DFT results

Ti2CN in R-3m / r2SCAN+DMFT at 600 K with no U on the anions / DMFT optical spectral weight below 0.5 eV relative to band theory 93 % / light transmittance τ$_v$ (metal film, thickness 10 nm, DMFT) 50 % / solar absorptance α$_s$ of a planar surface (DMFT) 47.7 % / α$_{DMFT}$(λ = 5000 nm) 58.9 per μm / 5000 nm optical reflectivity within DMFT 97 % / PM-phase bandgap E$_g$ in the DMFT calculation of optical spectra 0.0 eV